{"formula": "Ni5Tl", "sg": "Cmmm, no. 65", "xc": "HSE06", "remark": "doubtful: the cell isn't fully relaxed", "cell volume V (12 atoms) [Å³]": 160.7}
{"formula": "AlHf4N2S", "sg": "P-6m2, no. 187", "xc": "r²SCAN", "cell volume V (Z = 1) [Å³]": 119.9, "volume per atom [Å³]": 14.99}
{"formula": "beta-Ag2Te", "xc": "r2SCAN+rVV10", "cell volume V (Z = 4) [Å³]": 271.0, "volume per atom [Å³]": 22.58}
{"formula": "MgAgNiAl", "sg": "F-43m, no. 216", "xc": "LDA", "cell volume V (Z = 4) [Å³]": 225.2}
{"formula": "fluorite-type ScH2", "xc": "LDA", "cell volume V (Z = 4) [Å³]": 102.8}
{"formula": "Er2O2(SO4)", "sg": "C2/c, no. 15", "xc": "r²SCAN", "cell volume V [Å³]": 409.0, "number of formula units Z": 4}
{"formula": "Cu2Se", "sg": "Pn-3m, no. 224", "xc": "r2SCAN+D4", "cell volume V [Å³]": 136.9, "number of formula units Z": 2}
{"formula": "Ta3WMo4N4", "sg": "P4mm, no. 99", "xc": "PBEsol", "cell volume V (12 atoms) [Å³]": 144.8}
{"formula": "InAlGa3Sb5", "sg": "Pm, no. 6", "xc": "PET-OMat-S (machine-learned potential)", "cell volume V [Å³]": 626.8, "number of formula units Z": 2}
{"formula": "Zr2Co", "sg": "I4/mcm, no. 140", "xc": "PBEsol", "cell volume V [Å³]": 211.7, "number of formula units Z": 4, "volume per atom [Å³]": 17.64}
{"formula": "LiBeBi", "sg": "P4/nmm", "xc": "PBE+D3(BJ)", "cell volume V (Z = 2) [Å³]": 107.4}
{"formula": "BaHg2PAs", "sg": "P4mm, no. 99", "xc": "PET-OMAD-S (machine-learned potential)", "cell volume V (5 atoms) [Å³]": 147.1}